First-principles data

crystal  symmetry  method  result
rock-salt scandium monosulfide  -  PBEsol  cell volume (Z = 4) 136.2 Å³
Mg3Cu2Al  No. 227  r²SCAN  unit-cell volume 1581 Å³; number of formula units Z 16
Ta3SiC  No. 63  r²SCAN  unit cell volume 283.2 Å³; number of atoms in the cell 20
HfZr2Pt4Bi4  No. 40  MACE-MPA-0+D3(BJ) (machine-learned potential)  unit cell volume 1073 Å³; number of atoms in the cell 44
HfGeSe4  No. 88  PET-MAD-S 1.6 (machine-learned potential)  volume of the conventional unit cell 548.2 Å³; number of atoms in the cell 24
Zr4CoAu  No. 123  r²SCAN  volume of the conventional unit cell 119.3 Å³; number of formula units Z 1
Bi2AsS2  No. 12  rev-vdW-DF2  unit-cell volume 516.6 Å³; number of atoms in the cell 20; volume per atom 25.83 Å³
TaRhGe  No. 62  r²SCAN  unit cell volume (12 atoms) 182.8 Å³; volume per atom 15.23 Å³